{"formula": "Tm2Ge2O7", "sg": "Fd-3m", "xc": "r2SCAN", "mass density [g cm⁻³]": 8.33, "energy relative to competing phases [meV atom⁻¹]": -60}
{"formula": "VRh2Ir", "sg": "P4/mmm", "xc": "r2SCAN", "mass density [g cm⁻³]": 13.75, "energy relative to competing phases [meV atom⁻¹]": 11, "atomization energy per atom [eV atom⁻¹]": 6.13, "D(E_F) [per eV per atom]": 0.47}
{"formula": "CaCu2V2O8", "sg": "P-1", "xc": "r²SCAN+U", "mass density [g cm⁻³]": 3.98, "energy relative to competing phases [meV atom⁻¹]": 32}
{"formula": "amorphous Ge32As38Te30", "xc": "r²SCAN+rVV10", "remark": "a learned potential made the glass", "ρ [g cm⁻³]": 5.224, "modulus of elasticity in tension [GPa]": 32.302, "average coordination number": 3.033, "average bond length [Å]": 2.566, "formation energy relative to the pure elements [eV atom⁻¹]": 0.086}
{"formula": "InBi", "sg": "F-43m", "xc": "r²SCAN+rVV10", "mass density [g cm⁻³]": 7.10, "atomization energy per atom [eV atom⁻¹]": 2.64, "D(E_F) [per eV per atom]": 0.02}
{"formula": "SnSiF", "sg": "P-3", "xc": "r²SCAN+rVV10", "mass density [g cm⁻³]": 4.19, "energy relative to competing phases [meV atom⁻¹]": 151, "atomization energy per atom [eV atom⁻¹]": 4.32, "D(E_F) [per eV per atom]": 0.02}
{"formula": "Re4Os4Ge3Si10", "sg": "C2/c", "xc": "r2SCAN", "mass density [g cm⁻³]": 11.19, "energy relative to competing phases [meV atom⁻¹]": 52, "atomization energy per atom [eV atom⁻¹]": 6.05}
{"formula": "W76Al18Nb6 glass", "xc": "r2SCAN", "remark": "a learned potential made the glass; some cells are partly ordered", "ρ [g cm⁻³]": 15.3}
{"formula": "LaMg2MnGaP4", "sg": "P21/c", "xc": "r²SCAN+rVV10", "mass density [g cm⁻³]": 3.56, "energy relative to competing phases [meV atom⁻¹]": 119, "atomization energy per atom [eV atom⁻¹]": 3.98}
{"formula": "InAsS", "sg": "P21/m", "xc": "r²SCAN+rVV10", "mass density [g cm⁻³]": 5.65}
{"formula": "Ba3P2", "sg": "I-42d", "xc": "r²SCAN+rVV10", "mass density [g cm⁻³]": 4.50, "energy relative to competing phases [meV atom⁻¹]": -26, "atomization energy per atom [eV atom⁻¹]": 4.01}
{"formula": "Mn2CoPo3", "sg": "P63/mcm", "xc": "r2SCAN", "mass density [g cm⁻³]": 8.89, "energy relative to competing phases [meV atom⁻¹]": 147, "atomization energy per atom [eV atom⁻¹]": 3.02, "D(E_F) [per eV per atom]": 0.40}
{"formula": "amorphous Al57Si36Y7 oxide", "xc": "r²SCAN+rVV10", "remark": "a learned potential made the glass", "ρ [g cm⁻³]": 2.96}
{"formula": "amorphous Si0.82Ta0.13Mg0.05O1.029N0.658", "xc": "a learned potential", "ρ [g cm⁻³]": 3.462, "number density n [atoms/nm³]": 76.281, "mean cationic coordination number": 4.159}
{"formula": "TiNb2Ga", "sg": "P42/mmc", "xc": "r2SCAN", "mass density [g cm⁻³]": 7.461, "average nearest-neighbour interatomic distance [Å]": 2.617, "a-axis lattice constant [Å]": 5.098, "c lattice constant [Å]": 5.196, "average nearest-neighbor distance at the 12-coordinate Ga site [Å]": 2.868}
{"formula": "AlTiBO5", "sg": "P-1", "xc": "r²SCAN+U", "mass density [g cm⁻³]": 3.87, "energy relative to competing phases [meV atom⁻¹]": 106}
{"formula": "YMo5", "sg": "C2/m", "xc": "r2SCAN", "mass density [g cm⁻³]": 8.62, "energy relative to competing phases [meV atom⁻¹]": 66, "atomization energy per atom [eV atom⁻¹]": 5.31, "D(E_F) [per eV per atom]": 0.69}
{"formula": "ScAl13As14", "sg": "R3", "xc": "r²SCAN+rVV10", "mass density [g cm⁻³]": 3.71, "energy relative to competing phases [meV atom⁻¹]": 54, "atomization energy per atom [eV atom⁻¹]": 4.04}
{"formula": "MgIn2S4", "sg": "P-42m", "xc": "HSE06", "mass density [g cm⁻³]": 3.559, "average nearest-neighbour interatomic distance [Å]": 2.463, "a-axis lattice constant [Å]": 5.579, "c lattice constant [Å]": 5.730, "average nearest-neighbor distance at the 3-coordinate S site [Å]": 2.469, "experiment": "MgIn2S4 (spinel, Fd-3m): density = 4.132 g/cm³ (X-ray density)"}
{"formula": "amorphous 54.8ZnO·19Ga2O3·26.2SnO2", "xc": "r²SCAN+rVV10", "remark": "a learned potential made the glass", "ρ [g cm⁻³]": 5.80}
{"formula": "SrPd3Si5", "sg": "Pmmn", "xc": "r2SCAN", "mass density [g cm⁻³]": 5.83, "atomization energy per atom [eV atom⁻¹]": 4.59, "D(E_F) [per eV per atom]": 0.267}
{"formula": "ordered Zr0.625Ti0.375Se", "sg": "Cm", "xc": "r2SCAN", "mass density [g cm⁻³]": 6.529, "average nearest-neighbour interatomic distance [Å]": 2.658, "a-axis lattice constant [Å]": 12.86, "cell length b [Å]": 7.068, "c lattice constant [Å]": 9.411, "interaxial angle β in the conventional cell [°]": 132.9}
{"formula": "Al3B2N3As2", "sg": "R3m", "xc": "r2SCAN", "mass density [g cm⁻³]": 3.865, "average nearest-neighbour interatomic distance [Å]": 1.826, "a-axis lattice constant [Å]": 3.015, "c lattice constant [Å]": 48.21, "average nearest-neighbor distance at the 4-coordinate N site [Å]": 1.826}
{"formula": "YAl3N4", "sg": "Pmn21", "xc": "r2SCAN", "mass density [g cm⁻³]": 4.05, "energy relative to competing phases [meV atom⁻¹]": 85, "atomization energy per atom [eV atom⁻¹]": 5.88}